HSE06 gives Sr4PtPd in C2/m a near-Fermi-level density of states (DOS, window half-width ≈ 0.2 eV) of 0.289 states/eV per atom.
r2SCAN+D3(BJ) gives 1T-HfTe2 (at a pressure of 1.5 GPa) a near-Fermi-level density of states (DOS, window half-width ≈ 0.2 eV) of 0.200 states/eV per atom and an avg. Fermi velocity vF of 4.084 10⁵ m/s.